At the r2SCAN with HSE06 band edges level, a Mg-for-In substitution (MgIn) in orthorhombic perovskite LaInO3 (in the growth that favours it most) shows an energy of formation for net charge +1 with the electron chemical potential at the VBM of 1.05 eV, an energy of formation for net charge 0 with the electron chemical potential at the VBM of 1.51 eV and an energy of formation for net charge -1 with the electron chemical potential at the VBM of 2.11 eV.
At the r2SCAN with HSE06 band edges level, interstitial Bi (Bi(i)) in BiNbO4 (P-1) (in the growth that favours it most) (remark: further charges may be stable) shows an energy of formation for net charge +3 with the electron chemical potential at the VBM of -3.40 eV, an energy of formation for net charge +2 with the electron chemical potential at the VBM of -0.23 eV and an energy of formation for net charge +1 with the electron chemical potential at the VBM of 2.32 eV.
At the r2SCAN with HSE06 band edges level, a Zr monovacancy (VZr) in ZrGeO4 (I41/a) (in the growth that favours it most) (remark: further charges may be stable) shows an energy of formation for net charge -4 with the electron chemical potential at the VBM of 15.55 eV.
According to r2SCAN with HSE06 band edges, interstitial Al in InAlO3 (P63/mmc) (in the growth that favours it most) (remark: further charges may be stable) has an energy of formation for net charge +3 with the electron chemical potential at the VBM of -2.87 eV, an energy of formation for net charge +2 with the electron chemical potential at the VBM of -0.20 eV, an energy of formation for net charge +1 with the electron chemical potential at the VBM of 2.84 eV and an energy of formation for net charge 0 with the electron chemical potential at the VBM of 6.86 eV.
According to r2SCAN+rVV10 with HSE06 band edges, a S monovacancy (VS) in MgHg3S4 (P-43m) (in the growth that favours it most) has an energy of formation for net charge +2 with the electron chemical potential at the VBM of -0.46 eV, an energy of formation for net charge 0 with the electron chemical potential at the VBM of 1.39 eV, an energy of formation for net charge -1 with the electron chemical potential at the VBM of 3.17 eV and an energy of formation for net charge -2 with the electron chemical potential at the VBM of 4.70 eV.
At the r2SCAN with HSE06 band edges level, a B-for-Si substitution (BSi) in 15R-SiC (site 3a at 0 0 0.53, in the growth that favours it most) (remark: further charges may be stable) shows an energy of formation for net charge 0 with the electron chemical potential at the VBM of 2.50 eV and an energy of formation for net charge -1 with the electron chemical potential at the VBM of 2.97 eV.
According to r2SCAN with HSE06 band edges, an O monovacancy (VO) in Ba3MgSb2O9 (P63/mmc) (site 6h at 0.52 0.04 0.25, in the growth that favours it most) has an energy of formation for net charge +2 with the electron chemical potential at the VBM of -3.42 eV, an energy of formation for net charge +1 with the electron chemical potential at the VBM of -0.86 eV, an energy of formation for net charge 0 with the electron chemical potential at the VBM of 1.77 eV, an energy of formation for net charge -1 with the electron chemical potential at the VBM of 5.81 eV and an energy of formation for net charge -2 with the electron chemical potential at the VBM of 9.94 eV.
According to r2SCAN with HSE06 band edges, a Si-for-N substitution (Si(N)) in Ca3VN3 (Cmcm) (site 8g at 0.19 0.62 0.25, in the growth that favours it most) has an energy of formation for net charge +1 with the electron chemical potential at the VBM of 2.78 eV, an energy of formation for net charge 0 with the electron chemical potential at the VBM of 3.11 eV and an energy of formation for net charge -1 with the electron chemical potential at the VBM of 4.15 eV.